First-principles data

[r²SCAN+rVV10] Y2C (0001)/HfMo2 (111) interface: work of separation per unit area = 3.12 J/m2, shortest nearest-neighbor distance across the interface = 2.95 angstrom, contact potential difference = -0.68 eV
[r²SCAN+rVV10] V2O5 (001)/t-HfO2 (101) interface: work of separation per unit area = 0.56 J/m2, shortest nearest-neighbor distance across the interface = 2.26 angstrom, interface dipole = -0.02 eV